Computed values

compound, space group, theory, energy above the ground-state hull [meV atom⁻¹], cohesive energy Ec [eV/atom], D(EF) [per eV per atom], bare Sommerfeld coefficient [mJ/(mol K²)], mass density [g cm⁻³], ΔEf with SOC [eV/atom]
tetragonal SrIr2As2 (strontium iridium arsenide), I4/mmm, r²SCAN, 123, 4.96, 0.35, 4.10, 10.65, -0.593